DFT results

Calculations on MgCuAu2 (space group P4/mmm, #123) with DFT-r2SCAN yield a unscreened plasma energy of free electrons of 8.04 eV, a least unscreened plasma energy over polarisations of 7.89 eV, a plasmonic quality −ε1/ε2 at 633 nm of 1.6, a sunlight absorbed by an opaque piece of 20 %, a daylight through a 10 nm film of 32 % and a width of hyperbolic range of 0.00 eV.
With DFT-r2SCAN, we obtain for NiTeS2 (space group R-3m, #166) a unscreened plasma energy of free electrons of 3.71 eV, a lowest plasmon of 20.61 eV, a plasmonic quality −ε1/ε2 at 633 nm of 0.30, a sunlight absorbed by an opaque piece of 39 %, a daylight through a 10 nm film of 33 % and a mean interband ε2 from 800 to 2500 nm of 39.
With DFT-r2SCAN, we obtain for FeCoNiPt (space group Pmmm, #47) a unscreened plasma energy of free electrons of 6.23 eV, a least unscreened plasma energy over polarisations of 6.04 eV, a plasmonic quality −ε1/ε2 at 633 nm of 0.17, a sunlight absorbed by an opaque piece of 35 %, a daylight through a 10 nm film of 14 % and a width of hyperbolic range of 0.00 eV.
With DFT-r2SCAN, we obtain for BaPt3Al2 (space group P6/mmm, #191) a unscreened plasma energy of free electrons of 5.66 eV, a least unscreened plasma energy over polarisations of 3.69 eV, a lowest plasmon of 12.76 eV, a plasmonic quality −ε1/ε2 at 633 nm of 1.0, a sunlight absorbed by an opaque piece of 32 % and a daylight through a 10 nm film of 40 %.
With DFT-r2SCAN, we obtain for Zr2TiC2 (space group C2/m, #12) a unscreened plasma energy of free electrons of 3.15 eV, a least unscreened plasma energy over polarisations of 2.27 eV, a lowest plasmon of 19.07 eV, a sunlight absorbed by an opaque piece of 52 %, a daylight through a 10 nm film of 35 % and a width of hyperbolic range of 0.00 eV.
With DFT-r2SCAN, we obtain for Ag2Au2Sb (space group P4/mbm) a unscreened plasma energy of free electrons of 7.02 eV, a least unscreened plasma energy over polarisations of 6.67 eV, a lowest plasmon of 10.11 eV, a plasmonic quality −ε1/ε2 at 633 nm of 1.0, a sunlight absorbed by an opaque piece of 23 % and a daylight through a 10 nm film of 24 %.
With DFT-r2SCAN, we obtain for Rh7Pt3 (space group C2/m, #12) a unscreened plasma energy of free electrons of 8.35 eV, a least unscreened plasma energy over polarisations of 7.91 eV, a lowest plasmon of 8.55 eV, a plasmonic quality −ε1/ε2 at 633 nm of 1.2, a sunlight absorbed by an opaque piece of 17 % and a daylight through a 10 nm film of 12 %.